Calculated properties

Task: estimate the HSE12s result for Zr₂Se [P-3m1].
Answer: unit-cell volume 64.93 Å³ and number of atoms in the cell 3

Q: What does DFT-PBEsol give for TaSi₄C₅ [P3m1]?
A: The unit-cell volume is 110.7 Å³, the number of atoms in the cell is 10 and the volume per atom is 11.07 Å³.

Q: What does DFT-HSE06 give for YScPd₂ [Immm]?
A: The unit-cell volume is 158.5 Å³ and the number of formula units Z is 2.

Q: What does vdW-DF2 give for gadolinium dicarbide [I4/mmm]?
A: The cell volume is 94.74 Å³ and the number of formula units Z is 2.

Task: estimate the PET-OMAD-S (machine-learned potential) result for MgZn₄Te₅ [I-4].
Answer: unit cell volume 580.4 Å³ and number of atoms in the cell 20

Task: estimate the DFT-HSE06 result for Ti₄WCo₃ [P4/mmm].
Answer: volume of the unit cell 108.8 Å³, number of atoms in the cell 8 and volume per atom 13.60 Å³

Task: estimate the MACE-MPA-0 (machine-learned potential) result for Ba₂HfTaO₆ [P4/mmm].
Answer: unit cell volume (10 atoms) 145.3 Å³

Task: estimate the DFT-r2SCAN result for MoMnCo2 [Fm-3m].
Answer: volume of the conventional unit cell (16 atoms) 202.7 Å³

Q: What does WC give for Ga₃N₂As [P3m1]?
A: The cell volume is 89.95 Å³, the number of formula units Z is 1 and the volume per atom is 14.99 Å³.

Q: What does PET-MAD-S 1.6 (machine-learned potential) give for ZrMoN₂ [Pmmn]?
A: The conventional cell volume (Z = 2) is 88.15 Å³.

Q: What does vdW-DF-cx give for aluminum trichloride [C2/m]?
A: The cell volume (Z = 4) is 361.0 Å³ and the volume per atom is 22.56 Å³.

Q: What does DFT-PBE give for rock-salt VC [Fm-3m]?
A: The conventional cell volume is 72.34 Å³, the number of atoms in the cell is 8 and the volume per atom is 9.043 Å³.